Computed values

Crystal & Symmetry & System & observed & Method & Result \\
\hline
SrHfO3 & Pm-3m & on the lattice of SrMoO3 & unstrained SrHfO3 (orthorhombic perovskite, Pnma): shear modulus 87.9 GPa (ceramic, 298 K, 91% dense, ultrasonic pulse-echo), Young's modulus 220 GPa (ceramic, 298 K, 91% dense, ultrasonic pulse-echo) & PET-OMat-S (machine-learned potential) & shear modulus (Hill average) 109.3 GPa; Young's modulus (Hill average) 277.9 GPa; elastic constant C11 418.5 GPa; elastic constant C12 94.61 GPa; elastic constant C44 83.56 GPa; Poisson's ratio (Hill average) 0.271 \\
Na$_{8}$S$_{3}$O & Pm$\bar{3}$m & - & - & PET-OMAD-S (machine-learned potential) & shear modulus (Hill average) 17.28 GPa; Young's modulus (Hill average) 43.75 GPa; highest zone-centre vibration of the computed cell 263.5 cm⁻¹; energy of mixing from Na2O and Na2S in the Fm-3m structure 44.25 meV/atom; Poisson's ratio (Hill average) 0.266; longitudinal speed of sound in a polycrystal 5.226 km/s \\
K$_{4}$Cl$_{3}$F & Pm$\bar{3}$m & - & - & PBEsol & shear modulus (Hill average) 11.13 GPa; Young's modulus (Hill average) 28.30 GPa; highest zone-centre vibration of the computed cell 181.4 cm⁻¹; Poisson's ratio (Hill average) 0.271; longitudinal speed of sound in a polycrystal 4.118 km/s; transverse speed of sound in a polycrystal 2.307 km/s \\
Co$_{2}$ZrSi$_{2}$ & I4/mmm & at 10 GPa & - & PET-OMAD-S (machine-learned potential) & shear modulus (Hill average) 121.7 GPa; Young's modulus (Hill average) 310.0 GPa; elastic constant C11 348.3 GPa; elastic constant C12 170.4 GPa; elastic constant C13 157.0 GPa; elastic constant C33 389.9 GPa \\